DFT results

Task: estimate the r2SCAN result for Au4ZnBi in P4/mmm.
Answer: PDOS(EF) of gold 5d orbitals per eV per atom of Au 0.070, PDOS(EF) of zinc 3d orbitals per eV per atom of Zn 0.007, PDOS(EF) of bismuth 6s orbitals per eV per atom of Bi 0.017 and PDOS(EF) of bismuth 6p orbitals per eV per atom of Bi 0.48

Q: What does r2SCAN give for ordered PtIn0.5Ga0.5 in Pmmn?
A: The PDOS(EF) of platinum 5d orbitals per eV per atom of Pt is 0.16, the PDOS(EF) of indium 5s orbitals per eV per atom of In is 0.089, the PDOS(EF) of indium 5p orbitals per eV per atom of In is 0.24, the PDOS(EF) of gallium 4s orbitals per eV per atom of Ga is 0.082 and the PDOS(EF) of gallium 4p orbitals per eV per atom of Ga is 0.27.

Q: What does r2SCAN give for Ba3In2Sn2 in Immm?
A: The PDOS(EF) of barium 5d orbitals per eV per atom of Ba is 0.46, the PDOS(EF) of indium 5s orbitals per eV per atom of In is 0.043, the PDOS(EF) of indium 5p orbitals per eV per atom of In is 0.27, the PDOS(EF) of tin 5s orbitals per eV per atom of Sn is 0.005 and the PDOS(EF) of tin 5p orbitals per eV per atom of Sn is 0.18.

Task: estimate the r2SCAN result for Ag2Au9Sb in P4/mmm.
Answer: PDOS(EF) of silver 4d orbitals per eV per atom of Ag 0.045, PDOS(EF) of gold 5d orbitals per eV per atom of Au 0.083, PDOS(EF) of antimony 5s orbitals per eV per atom of Sb 0.041 and PDOS(EF) of antimony 5p orbitals per eV per atom of Sb 0.53

Task: estimate the r2SCAN result for VCrPd6 in P4/mmm.
Answer: PDOS(EF) of vanadium 3d orbitals per eV per atom of V 1.47, PDOS(EF) of chromium 3d orbitals per eV per atom of Cr 1.25 and PDOS(EF) of palladium 4d orbitals per eV per atom of Pd 0.75

Q: What does r2SCAN give for SrAu3Sn2 in C2/m?
A: The PDOS(EF) of strontium 4d orbitals per eV per atom of Sr is 0.26, the PDOS(EF) of gold 5d orbitals per eV per atom of Au is 0.071, the PDOS(EF) of tin 5s orbitals per eV per atom of Sn is 0.065 and the PDOS(EF) of tin 5p orbitals per eV per atom of Sn is 0.39.

Q: What does r2SCAN give for W5Si3 in I4/mcm?
A: The PDOS(EF) of tungsten 5d orbitals per eV per atom of W is 0.64 and the PDOS(EF) of silicon 3p orbitals per eV per atom of Si is 0.062.

Task: estimate the r2SCAN result for Y3Sc2Al3 in Immm.
Answer: PDOS(EF) of yttrium 4d orbitals per eV per atom of Y 0.70, PDOS(EF) of scandium 3d orbitals per eV per atom of Sc 0.88 and PDOS(EF) of aluminum 3p orbitals per eV per atom of Al 0.26

Q: What does r2SCAN+rVV10 give for La2CuTe4 in P2_1?
A: The PDOS(EF) of lanthanum 5d orbitals per eV per atom of La is 0.037, the PDOS(EF) of lanthanum 4f orbitals per eV per atom of La is 0.027, the PDOS(EF) of copper 3d orbitals per eV per atom of Cu is 0.010, the PDOS(EF) of tellurium 5s orbitals per eV per atom of Te is 0.003 and the PDOS(EF) of tellurium 5p orbitals per eV per atom of Te is 0.083.

Q: What does r2SCAN give for BaPd5P2 in Immm?
A: The PDOS(EF) of barium 5d orbitals per eV per atom of Ba is 0.48, the PDOS(EF) of palladium 4d orbitals per eV per atom of Pd is 0.50 and the PDOS(EF) of phosphorus 3p orbitals per eV per atom of P is 0.77.

Task: estimate the r2SCAN result for Nb2V3Mo3 in Immm.
Answer: PDOS(EF) of niobium 4d orbitals per eV per atom of Nb 0.64, PDOS(EF) of vanadium 3d orbitals per eV per atom of V 0.91 and PDOS(EF) of molybdenum 4d orbitals per eV per atom of Mo 0.63

Q: What does r2SCAN+rVV10 give for La4PtSe2S in P2/m?
A: The PDOS(EF) of lanthanum 5d orbitals per eV per atom of La is 0.85, the PDOS(EF) of lanthanum 4f orbitals per eV per atom of La is 0.098, the PDOS(EF) of platinum 5d orbitals per eV per atom of Pt is 0.092, the PDOS(EF) of selenium 4p orbitals per eV per atom of Se is 0.077 and the PDOS(EF) of sulfur 3p orbitals per eV per atom of S is 0.040.

Task: estimate the r2SCAN+U result for InTi2F8 in Immm.
Answer: PDOS(EF) of indium 5s orbitals per eV per atom of In 0.004, PDOS(EF) of indium 5p orbitals per eV per atom of In 0.024, PDOS(EF) of titanium 3d orbitals per eV per atom of Ti 0.75 and PDOS(EF) of fluorine 2p orbitals per eV per atom of F 0.030

Q: What does r2SCAN give for MgNi3Sn2 in P6/mmm?
A: The PDOS(EF) of nickel 3d orbitals per eV per atom of Ni is 0.80, the PDOS(EF) of tin 5s orbitals per eV per atom of Sn is 0.058 and the PDOS(EF) of tin 5p orbitals per eV per atom of Sn is 0.37.

Task: estimate the r2SCAN result for La3MnSi2 in Pnma.
Answer: PDOS(EF) of lanthanum 5d orbitals per eV per atom of La 0.59, PDOS(EF) of lanthanum 4f orbitals per eV per atom of La 0.054, PDOS(EF) of manganese 3d orbitals per eV per atom of Mn 0.55 and PDOS(EF) of silicon 3p orbitals per eV per atom of Si 0.095

Task: estimate the r2SCAN+U result for La4Mn6O19 in I23.
Answer: PDOS(EF) of lanthanum 5d orbitals per eV per atom of La 0.044, PDOS(EF) of lanthanum 4f orbitals per eV per atom of La 0.028, PDOS(EF) of manganese 3d orbitals per eV per atom of Mn 0.31 and PDOS(EF) of oxygen 2p orbitals per eV per atom of O 0.69

Task: estimate the r2SCAN result for VCo3In2 in P4/mmm.
Answer: PDOS(EF) of vanadium 3d orbitals per eV per atom of V 1.28, PDOS(EF) of cobalt 3d orbitals per eV per atom of Co 0.49, PDOS(EF) of indium 5s orbitals per eV per atom of In 0.027 and PDOS(EF) of indium 5p orbitals per eV per atom of In 0.16

Task: estimate the r2SCAN result for Fe2NiRuP2 in Pmc2_1.
Answer: PDOS(EF) of iron 3d orbitals per eV per atom of Fe 0.50, PDOS(EF) of nickel 3d orbitals per eV per atom of Ni 0.28, PDOS(EF) of ruthenium 4d orbitals per eV per atom of Ru 0.75 and PDOS(EF) of phosphorus 3p orbitals per eV per atom of P 0.11

Q: What does r2SCAN give for CoPdAu in P4/nmm?
A: The PDOS(EF) of cobalt 3d orbitals per eV per atom of Co is 1.07, the PDOS(EF) of palladium 4d orbitals per eV per atom of Pd is 0.54 and the PDOS(EF) of gold 5d orbitals per eV per atom of Au is 0.11.

Task: estimate the r2SCAN result for LaNiCuIn5 in Imm2.
Answer: PDOS(EF) of lanthanum 5d orbitals per eV per atom of La 0.63, PDOS(EF) of lanthanum 4f orbitals per eV per atom of La 0.13, PDOS(EF) of nickel 3d orbitals per eV per atom of Ni 0.42, PDOS(EF) of copper 3d orbitals per eV per atom of Cu 0.089, PDOS(EF) of indium 5s orbitals per eV per atom of In 0.062 and PDOS(EF) of indium 5p orbitals per eV per atom of In 0.23

Task: estimate the r2SCAN result for Ca2PtAu2 in C2/m.
Answer: PDOS(EF) of calcium 3d orbitals per eV per atom of Ca 0.20, PDOS(EF) of platinum 5d orbitals per eV per atom of Pt 0.16 and PDOS(EF) of gold 5d orbitals per eV per atom of Au 0.044

Task: estimate the r2SCAN result for LaNi2Si in Cmcm.
Answer: PDOS(EF) of lanthanum 5d orbitals per eV per atom of La 0.64, PDOS(EF) of lanthanum 4f orbitals per eV per atom of La 0.085, PDOS(EF) of nickel 3d orbitals per eV per atom of Ni 0.56 and PDOS(EF) of silicon 3p orbitals per eV per atom of Si 0.46

Task: estimate the r2SCAN result for ordered Mg0.5Zn1.5Au in Immm.
Answer: PDOS(EF) of gold 5d orbitals per eV per atom of Au 0.049 and PDOS(EF) of zinc 3d orbitals per eV per atom of Zn 0.005

Task: estimate the r2SCAN+rVV10 result for Ba2PbPuS5 in Cmc2_1.
Answer: PDOS(EF) of barium 5d orbitals per eV per atom of Ba 0.015, PDOS(EF) of lead 6s orbitals per eV per atom of Pb 0.078, PDOS(EF) of lead 6p orbitals per eV per atom of Pb 0.022, PDOS(EF) of plutonium 6d orbitals per eV per atom of Pu 0.015, PDOS(EF) of plutonium 5f orbitals per eV per atom of Pu 1.14 and PDOS(EF) of sulfur 3p orbitals per eV per atom of S 0.084